First-principles data

TlCoPaS₃ (Cmcm, #63), 300 K by DFT-r2SCAN (remark: metallic, and in good metals electrons carry most of the heat; the lattice part leaves out scattering by electrons, so may be too high) => lattice thermal conductivity (a) 1.0 W/(m K), lattice thermal conductivity (b) 0.29 W/(m K), lattice thermal conductivity (c) 1.4 W/(m K)